{"compound": "TaNbMo", "space_group": "I4mm", "method": "DFT-r2SCAN", "calculated band gap with SOC [eV]": 0.00}
{"compound": "GaAl₃N₄", "space_group": "Pmn2₁, orthorhombic", "method": "DFT-r2SCAN", "shortest Al–N bond length [angstrom]": 1.88, "shortest Ga–N bond length [angstrom]": 1.95}
{"compound": "wolframite-type MgWO4", "space_group": "P2/c", "system": "Cl on O's site, site 4g at 0.28 0.39 0.06", "method": "r²SCAN with HSE06 band edges", "remark": "further charges may be stable", "zero-phonon line (ZPL) for hole capture at q = 0 [eV]": 3.74, "lattice relaxation energy for hole capture by the 0 charge state [eV]": 0.83, "mean phonon energy Eph for capture of a hole by the 0 charge state [meV]": 84, "Huang–Rhys factor (lower bound) for hole capture in the 0 charge state": 9.9, "classical barrier for nonradiative hole capture in charge state 0 [eV]": 2.55, "PL peak position for radiative hole capture by the 0 charge state [eV]": 2.91}
{"compound": "LiFe₃O₂Cl₆", "space_group": "P3̄m1, trigonal", "method": "r²SCAN+U+rVV10", "magnetic moment per atom [μ_B/atom]": 0.00}
{"compound": "gadolinium orthogallate (GdGaO₃)", "space_group": "R3̄c, rhombohedral", "system": "in the unit cell of GdAlO₃", "method": "DFT-PBEsol", "lowest q = 0 optical phonon frequency ν_opt (minus sign if imaginary) [cm⁻¹]": -68.64}
{"compound": "Mg2SnGeN4", "space_group": "Pmn21", "system": "(110) surface, ending in SnN over Mg, from the bulk band edges", "method": "DFT-r2SCAN", "surface electron affinity [eV]": 3.01}
{"compound": "KIO3", "space_group": "R3c", "method": "r²SCAN shifted to the HSE06 gap", "ordinary refractive index at 589 nm": 1.99, "refractive index nc at 589 nm": 1.77, "lab value": "KIO3 (monoclinic): refractive index 1.828 (single crystal, at 589 nm, middle principal value); KIO3 (triclinic, P1): refractive index 1.6959 (single crystal, at 589 nm, least principal value, 298 K)"}
{"compound": "Cr₀.₂₅W₀.₇₅Te₂", "space_group": "P6₃/mmc, hexagonal", "system": "chemically disordered alloy", "method": "r²SCAN+rVV10", "mass density [g/cm3]": 8.69}
{"compound": "MnIn₂Se₃S", "space_group": "P1, triclinic", "method": "r²SCAN+rVV10", "ω_max [cm⁻¹]": 319, "highest LO phonon frequency at Γ [cm⁻¹]": 319, "arithmetic mean of the phonon frequencies [cm⁻¹]": 154, "TD derived from the average phonon frequency [K]": 296, "largest gap in the phonon spectrum [cm⁻¹]": 49, "E_ZPE [meV atom⁻¹]": 28.6}
{"compound": "Ni₃Pd₂", "space_group": "R3̄m, rhombohedral", "system": "double counting: fixed, bands: pbesol, kelvin: 600", "method": "PBEsol+DMFT at 600 K with a fixed double counting", "relative DMFT spectral weight of the magnetic ions at the poorer gap edge (taken as 0 for no gap or a gap set by a wide band) [%]": 0.00}
{"compound": "CSi3", "space_group": "Fmm2", "method": "DFT-PBEsol", "V/N [Å³ per atom]": 15.3}
{"compound": "Hf₆ON₂ (101̄0)", "space_group": "P3̄1m, trigonal", "method": "DFT-r2SCAN", "surface energy γ [J m⁻²]": 2.05}
{"compound": "Ba₂CaAu₄Ge₃", "space_group": "P4̄m2, tetragonal", "method": "DFT-r2SCAN", "ε2 at 3 eV excluding the intraband (Drude) term": 11, "ε2 at 5 eV excluding the intraband (Drude) term": 6.1}
{"compound": "MnFe3PtNi", "space_group": "Pm", "method": "LAK", "electronic DOS in a window of about ±0.2 eV centered on the Fermi energy [states/eV per atom]": 0.620, "near-EF spin polarization [%]": -60.71, "maximum site-projected spin moment [μB]": 3.374}
{"compound": "I-42d CdSiAs2(110) on P-4m2 InGaP2(100) [zincblende (110)]", "method": "r²SCAN+rVV10", "remark": "not checked against measurements", "valence band discontinuity ΔEv (positive if higher in the film) [eV]": 0.14, "conduction band discontinuity ΔEc (positive if higher in the film) [eV]": -0.13}
{"compound": "TiTaO₄", "space_group": "I4₁md, tetragonal", "method": "PBEsol+U", "remark": "without LO-TO splitting", "highest phonon wavenumber at q = 0 (without LO–TO splitting) [cm⁻¹]": 835}
{"compound": "bulk 2H-tungsten disulphide", "system": "vacancy-assisted diffusion of substitutional chlorine on sulfur sites, charge state +1", "method": "DFT-HSE06", "remark": "At the highest saddle the closed shell isn't the lowest electronic state; this method missed its lab check", "migration barrier at least along [1 0 0] [eV]": 3.39}
{"compound": "PtIrCu₂", "space_group": "Fm3̄m, cubic", "method": "MACE-MPA-0 (machine-learned potential)", "lowest q = 0 optical phonon frequency ν_opt (minus sign if imaginary) [cm⁻¹]": 112.2}
{"compound": "LuAsO4", "space_group": "I41/a", "system": "temperature: 300, grain: 20, mass of: As, mass: 50.9", "method": "Boltzmann equation in r²SCAN, with As's mass set to 50.9", "off-diagonal share of the phonon thermal conductivity at room temperature from r2SCAN Boltzmann transport with one atomic species assigned a different mass [%]": 2.40, "four-phonon contribution to the total scattering rate of heat-carrying phonons at room temperature with one element's mass modified (BTE, r2SCAN) [%]": 2.5, "Λ50 at room temperature (phonon BTE, r2SCAN, mass of one element changed) [nm]": 56.3, "a-axis lattice thermal conductivity κ_lat at room temperature with mass substitution on one element (r2SCAN, phonon BTE) [W/m-K]": 10.35, "κl,b (300 K, BTE, r2SCAN, mass substitution on one element) [W/m-K]": 10.35, "lattice thermal conductivity along the c axis at room temperature (BTE, r2SCAN, one element's mass modified) [W/m-K]": 7.01}
{"compound": "LaPdPt₄", "space_group": "P6̄m2, hexagonal", "method": "DFT-r2SCAN", "average interband dielectric loss factor ε″ over the 800–2500 nm band": 38}
{"compound": "La₂GaSb₄", "space_group": "P4̄m2, tetragonal", "method": "r²SCAN+rVV10", "bulk modulus [GPa]": 59}
{"compound": "Sc₉Ni₅Ge₈", "space_group": "Immm, orthorhombic", "method": "DFT-r2SCAN", "reflectance (λ = 450 nm) [%]": 39, "reflectance (λ = 550 nm) [%]": 46, "reflectance (λ = 633 nm) [%]": 50, "reflectance (λ = 650 nm) [%]": 50}
{"compound": "Ca₂MgIn", "space_group": "Cmcm, orthorhombic", "method": "DFT-r2SCAN", "plasma energy ħω_p [eV]": 3.15, "square root of the mean-square Fermi velocity [×10⁵ m/s]": 4.64, "figure of merit ρ0λ [×10⁻¹⁶ Ω m²]": 24.7, "lowest plasma frequency ωp [eV]": 2.66, "largest principal value of ωp [eV]": 3.62, "figure of merit ρλ along the optimal transport axis [×10⁻¹⁶ Ω m²]": 19.3}
{"compound": "La₃ScMg₄", "space_group": "P4/mmm, tetragonal", "method": "DFT-r2SCAN", "shortest Sc–Mg bond length [angstrom]": 3.17, "shortest La–Mg bond length [angstrom]": 3.42}
{"compound": "Tl2TeS3", "space_group": "Pnma", "system": "(110) surface", "method": "DFT-r2SCAN", "remark": "perhaps lowered by a distortion", "surface energy γ [J m⁻²]": 0.15}
{"compound": "junction between GaSb and GaSb₀.₆₂₅As₀.₃₇₅ (substrate: GaSb(001))", "method": "HSE06 with spin–orbit coupling", "conduction band discontinuity ΔEc (positive if higher in the second layer) [eV]": -0.377, "valence band discontinuity ΔEv (positive if higher in the first layer) [eV]": 0.0415, "calculated band gap Eg of the first layer [eV]": 0.589, "calculated band gap Eg of the second layer [eV]": 0.254}
{"compound": "AlB2-type yttrium disilicide", "system": "dilute Ge impurity", "method": "DFT-r2SCAN", "remark": "it replaces Si", "dissolution energy at saturation [eV]": 0.25, "volume change of the host lattice [Å³ per solute atom]": 4.1, "strongest solute–vacancy binding energy among neighboring sites [eV]": 0.36}
{"compound": "C₃H₁₆F₇N", "space_group": "P6₃, hexagonal", "method": "DFT-HSE06", "calculated min. direct gap [eV]": 9.47, "calculated band gap with SOC [eV]": 9.47}
{"compound": "SeI₂Cl", "space_group": "P1, triclinic", "method": "r²SCAN+rVV10", "V/N [Å³ per atom]": 38.9}
{"compound": "ScCuAu4Zn2", "space_group": "R-3m", "method": "DFT-r2SCAN", "electric field gradient Vzz at Sc [×10²¹ V/m²]": -0.32, "asymmetry parameter of the electric field gradient at Sc": 0.00, "Sc quadrupolar coupling constant CQ (absolute value) [MHz]": 1.71, "highest-frequency Sc NQR line [MHz]": 0.366, "electric field gradient Vzz at Cu [×10²¹ V/m²]": 0.52, "asymmetry parameter of the electric field gradient at Cu": 0.00}
{"compound": "YTa7O19", "space_group": "P-6c2", "system": "+1% biaxial strain in the (0001) plane", "method": "DFT-r2SCAN", "lowest q = 0 optical phonon frequency ν_opt (minus sign if imaginary) [cm⁻¹]": 40.85, "orientationally averaged electronic relative permittivity εr,∞": 5.068, "static refractive index n(0) averaged over directions": 2.251, "birefringence (ne − no)": 0.043}
{"compound": "YInSn", "space_group": "Cmcm, orthorhombic", "method": "DFT-HSE06", "calculated electronic band gap [eV]": 0.00}